cubic Al2IrPt (space group Fm-3m), 1/1 superlattice; PET-MAD-S 1.6 (machine-learned potential); formation enthalpy -1.0 eV atom⁻¹
trigonal Al3Br12La (space group P3121); r²SCAN+rVV10; bulk-to-shear modulus ratio 2.03; longitudinal elastic wave velocity (v_l) 2.14 km/s; S-wave velocity V_S 1.17 km/s; average speed of sound 1.30 km/s; Debye characteristic temperature 118 K; theoretical minimum κ_L 0.23 W/m·K
La3RhSe2 (space group I4/mmm); HSEsol+SOC; computed VBM–CBM gap 0.0 eV
Sr5CaSb4 (space group C2/m); r²SCAN+rVV10 (remark: has imaginary modes); most negative phonon frequency -40 1/cm
trigonal Hf3S2Se3Te (space group P3m1), -2.4% (0001) biaxial strain, out-of-plane dimension fixed; rVV10; computed VBM–CBM gap 0.0 eV
triclinic ordered MoVS3.5Se0.5 (space group P1), Sb on the S site (site 1 of 7), 1 out of 14; HSE06+D3(BJ); substitution energy E_sub 1.9 eV
monoclinic Ga2InZn3 (space group C2/m); r²SCAN; shortest Zn–Ga bond length 2.52 Å; shortest Zn–Zn bond length 2.52 Å; shortest Zn–In bond length 2.88 Å
calcite-type InBO3 (space group R-3c), interstitial O; r²SCAN with HSE06 band edges; E(2+/1+) - E_VBM 0.04 eV; E_CBM - E(2+/1+) 4.66 eV; E(1+/0) - E_VBM 1.00 eV; E_CBM - E(1+/0) 3.70 eV; E(0/1-) - E_VBM 2.53 eV; E_CBM - E(0/1-) 2.17 eV
SrCa2(TeO3)3 (space group P21); r²SCAN; elastic stiffness constant C46 -2.2 GPa
orthorhombic RhSn4 (space group Ccce); r²SCAN; atomic volume 23 Å³ per atom
rhombohedral Cl3Re (space group R-3m); r²SCAN+rVV10; n-type DOS effective mass 16 m0; effective density of states at the conduction band edge at 300 K 1.6e+21 cm^-3; gap to the next-higher conduction band 0.00 eV; m_h* 20 m0; density of states effective mass of holes 15 m0; valence-band effective DOS at 300 K 1.4e+21 cm^-3
ScSbTe3 (space group Pnma), Sn on Sb's site; r²SCAN+rVV10 with HSE06 band edges; E(0/1-) - E_VBM 0.01 eV; E_CBM - E(0/1-) 1.14 eV
rhombohedral Ga7Pd2Y3 (space group R-3m); r²SCAN; electronic density of states near the Fermi level (within about 0.4 eV) 0.404 states/eV per atom
monoclinic AgCl5HgTl (space group C2/c); r²SCAN+rVV10; Ag spin moment magnitude (with SOC) 0.21 Bohr magnetons
cubic Heusler GaMnNi2; r²SCAN; 3d-projected local density of states at the Fermi level per eV per nickel atom 1.11; 3d-projected local density of states at the Fermi level per eV per manganese atom 0.31; 4s-projected local density of states at the Fermi level per eV per gallium atom 0.053; 4p-projected local density of states at the Fermi level per eV per gallium atom 0.42
orthorhombic AgCs2CuO4 (space group Amm2), neutral vacancy on the Cs sublattice (6-fold site), 32 atoms per supercell, pure elements as reference; r²SCAN+rVV10; defect formation enthalpy ΔH_f 4.5 eV
hexagonal GeN2V4Zn (space group P-6m2); r²SCAN; shear modulus μ 98.0 GPa; Young's modulus 237 GPa; Poisson ratio (ν) 0.21; calculated density 6.52 g/cm3; hydrostatic bulk modulus 135 GPa; A_U 0.04
tetragonal AuCa2Mg (space group P4/mmm); r²SCAN; computed VBM–CBM gap 0.0 eV
triclinic CuF6Ir (space group P-1), (10-1) surface plane, outermost layer half a plane of F, subsurface 2 F, CuIr, 2 F, 2 F, 2 F, CuIr, 2 F, 2 F, 2 F, CuIr, 2 F and 2 F, from the bulk band edges; HSE06; E_vac − E_VBM 8.6 eV
FeGa2Se4 (space group I-4); r²SCAN; n-type DOS effective mass 3.7 m0; effective density of states at the conduction band edge at 300 K 1.8e+20 cm^-3; energy separation to the next conduction band of the same spin 0.39 eV; m_h* 4.8 m0; density of states effective mass of holes 8.1 m0; valence-band effective DOS at 300 K 5.8e+20 cm^-3
rhombohedral CsNdO2 (space group R-3m); SevenNet-l3i5 (machine-learned potential); wavenumber of the lowest-lying optical phonon at the Brillouin zone centre (negative if imaginary) 44.92 1/cm
P6/mmm YSi2(10-11) grown on Pnma SrCO3(101); r²SCAN+rVV10; shortest distance across the interface 2.30 Å; interfacial dipole shift 1.35 eV
monoclinic ordered CdSiAs1.5P0.5 (space group C2); r²SCAN; K_0 72 GPa
tetragonal CuMn2NNi (space group P4/mmm); r²SCAN; reflectivity for light of wavelength 450 nm 47 %; reflectivity for light of wavelength 550 nm 48 %; reflectivity for light of wavelength 633 nm 43 %; reflectivity for light of wavelength 650 nm 43 %
monoclinic CaGa2GeN4 (space group Pc), non-spin-polarized; r²SCAN; calculated density 5.08 g/cm3; atomisation energy per atom 4.50 eV atom⁻¹
monoclinic BTe5Y6 (space group C2/m); r²SCAN+rVV10; electron occupation of the 5p subshell per tellurium atom 4.6; normalized first moment of the occupied Te 5p projected density of states about E_F -4.16 eV
rock-salt PTh; r²SCAN; elastic stiffness constant C11 272 GPa; elastic stiffness constant C12 39.2 GPa; elastic stiffness constant C44 34.6 GPa
orthorhombic N3TaZn2 (space group Cmc21), N-on-Zn antisite; HSE06 (remark: further charges may be stable); E(3+/1+) - E_VBM 0.88 eV; E_CBM - E(3+/1+) 2.62 eV; E(1+/1-) - E_VBM 1.78 eV; E_CBM - E(1+/1-) 1.72 eV; E(1-/2-) - E_VBM 2.53 eV; E_CBM - E(1-/2-) 0.96 eV
Zr5NbC6 (space group C2/m), (10-1) surface; r²SCAN; E_vac − E_F 3.7 eV
hexagonal PdSc3Te2Zr3 (space group P-62m); r²SCAN; plasma frequency 2.88 eV; root-mean-square Fermi velocity 2.66 ×10⁵ m/s; ρλ 18.5 ×10⁻¹⁶ Ω m²; lowest plasma frequency ω_p 1.14 eV; largest principal value of ω_p 4.73 eV; ρλ along the most favorable axis 7.23 ×10⁻¹⁶ Ω m²
sanmartinite (O4WZn), +2.4% strain applied along the [001] axis; GW (G0W0 from HSE06); computed VBM–CBM gap 4.9 eV
cubic BaBiN3 (space group Pm-3m); LAK; atomic volume 17 Å³ per atom